{"formula": "Ge3Si3N8", "sg": "R-3m", "xc": "PBEsol", "conventional cell volume (hexagonal axes) [Å³]": 381.5, "number of atoms in the cell": 42, "volume per atom [Å³]": 9.083}
{"formula": "GaAlNP", "sg": "P2221, No. 17", "xc": "PBEsol", "conventional cell volume [Å³]": 120.6, "number of atoms in the cell": 8}
{"formula": "YGa12", "sg": "Fm-3m, No. 225", "xc": "r2SCAN", "conventional cell volume [Å³]": 1162, "number of formula units Z": 4}
{"formula": "CdCu2", "sg": "I41/amd, No. 141", "xc": "MACE-MPA-0 (machine-learned potential)", "conventional cell volume (Z = 4) [Å³]": 179.5}
{"formula": "RuZn2Al6", "sg": "P-62m, No. 189", "xc": "TM", "conventional cell volume (9 atoms) [Å³]": 134.6, "volume per atom [Å³]": 14.95}
{"formula": "Ga6Sb5Bi", "sg": "P-4m2", "xc": "PET-OMAD-S (machine-learned potential)", "conventional cell volume (12 atoms) [Å³]": 348.0}
{"formula": "SrZnAsF", "sg": "P4/nmm, No. 129", "xc": "r2SCAN", "conventional cell volume [Å³]": 153.3, "number of formula units Z": 2}
{"formula": "Tm6MnGe2S14", "sg": "P3, No. 143", "xc": "r2SCAN", "conventional cell volume (Z = 1) [Å³]": 472.0}
{"formula": "NiAl2", "sg": "I4/mmm, No. 139", "xc": "LDA", "conventional cell volume (Z = 2) [Å³]": 76.64, "volume per atom [Å³]": 12.77}
{"formula": "germanium nitride", "sg": "I-43d, No. 220", "xc": "PET-OMat-S (machine-learned potential)", "conventional cell volume (Z = 4) [Å³]": 326.1}
{"formula": "Nb2C", "sg": "P-3m1", "xc": "PBEsol", "conventional cell volume (Z = 1) [Å³]": 41.43}
{"formula": "NaGaSe2", "sg": "I4/mcm, No. 140", "xc": "PET-OMat-S (machine-learned potential)", "conventional cell volume [Å³]": 383.4, "number of atoms in the cell": 16}
{"formula": "Pb4CdTe5", "sg": "I4/mmm, No. 139", "xc": "HSE06", "conventional cell volume [Å³]": 668.5, "number of atoms in the cell": 20, "volume per atom [Å³]": 33.42}
{"formula": "SrGd2O4", "sg": "Pnma, No. 62", "xc": "r2SCAN", "conventional cell volume [Å³]": 423.6, "number of atoms in the cell": 28}
{"formula": "MgRhGe", "sg": "P4/nmm, No. 129", "xc": "r2SCAN", "conventional cell volume (Z = 2) [Å³]": 101.6}
{"formula": "FeIr", "sg": "I41/amd, No. 141", "xc": "r2SCAN", "conventional cell volume [Å³]": 105.8, "number of formula units Z": 4}
{"formula": "rock-salt GeSe", "sg": "Fm-3m", "xc": "r²SCAN+rVV10", "conventional cell volume [Å³]": 175.4, "number of atoms in the cell": 8}
{"formula": "BeCd4STe4", "sg": "Imm2, No. 44", "xc": "PBEsol", "conventional cell volume (20 atoms) [Å³]": 585.2, "volume per atom [Å³]": 29.26}
{"formula": "E-phase TiNiSi", "xc": "PBE", "conventional cell volume [Å³]": 158.6, "number of formula units Z": 4, "volume per atom [Å³]": 13.22}
{"formula": "Hf2GaC", "sg": "Cmcm, No. 63", "xc": "PET-OMat-S (machine-learned potential)", "conventional cell volume (Z = 4) [Å³]": 263.7, "volume per atom [Å³]": 16.48}
{"formula": "BaMo2O6", "sg": "P-1, No. 2", "xc": "r2SCAN", "conventional cell volume (54 atoms) [Å³]": 800.8}
{"formula": "ScNi4Cu", "sg": "F-43m, No. 216", "xc": "MACE-MPA-0 (machine-learned potential)", "conventional cell volume [Å³]": 305.4, "number of formula units Z": 4}
{"formula": "magnesium tetraboride", "sg": "Pnma, No. 62", "xc": "HSE06", "conventional cell volume (20 atoms) [Å³]": 176.6}
{"formula": "GaAl2N3", "sg": "P3m1, No. 156", "xc": "PET-OMat-S (machine-learned potential)", "conventional cell volume [Å³]": 66.08, "number of atoms in the cell": 6}
{"formula": "CuScS2", "sg": "Pnma", "xc": "r2SCAN", "conventional cell volume (16 atoms) [Å³]": 290.7, "volume per atom [Å³]": 18.17}
{"formula": "HfBi", "sg": "Cmcm", "xc": "r2SCAN", "conventional cell volume (Z = 12) [Å³]": 591.1}
{"formula": "Ti6ZnSn", "sg": "Pm-3, No. 200", "xc": "BEEF-vdW", "conventional cell volume [Å³]": 137.4, "number of formula units Z": 1}
{"formula": "In3AlAs4", "sg": "P3m1", "xc": "r2SCAN", "conventional cell volume [Å³]": 216.1, "number of formula units Z": 1}
{"formula": "MgAl", "sg": "P4/nmm", "xc": "PBEsol", "conventional cell volume [Å³]": 76.72, "number of atoms in the cell": 4}
{"formula": "YRh3Al", "sg": "Pm-3m, No. 221", "xc": "MS2", "conventional cell volume [Å³]": 89.14, "number of atoms in the cell": 5, "volume per atom [Å³]": 17.83}
{"formula": "NaYbP2S6", "sg": "P-1, No. 2", "xc": "BLYP", "conventional cell volume [Å³]": 517.4, "number of formula units Z": 2}
{"formula": "B1 rubidium iodide", "xc": "PBEsol", "conventional cell volume (8 atoms) [Å³]": 389.0}